Q: What does DFT (r2SCAN) give for ZrNi8 in I4/mmm?
A: The elastic stiffness C11 is 332 GPa, the elastic stiffness C12 is 104 GPa, the elastic stiffness C13 is 160 GPa, the elastic stiffness C33 is 281 GPa, the elastic stiffness C44 is 116 GPa and the elastic stiffness C66 is 52.5 GPa.

Q: What does DFT (r2SCAN) give for Mn12Zn4CN3 in P4/mmm?
A: The elastic stiffness C11 is 254 GPa, the elastic stiffness C12 is 59.3 GPa, the elastic stiffness C13 is 61.5 GPa, the elastic stiffness C33 is 261 GPa, the elastic stiffness C44 is 75.2 GPa and the elastic stiffness C66 is 75.4 GPa.

Task: estimate the DFT (r2SCAN) result for tetragonal GaPt5Si in P4/mmm, #123.
Answer: elastic stiffness C11 320 GPa, elastic stiffness C12 219 GPa, elastic stiffness C13 173 GPa, elastic stiffness C33 327 GPa, elastic stiffness C44 86.0 GPa and elastic stiffness C66 125 GPa

Task: estimate the r2SCAN+U+rVV10 and HSE06 result for InVSbF6 in P3.
Answer: elastic stiffness C15 -5.8 GPa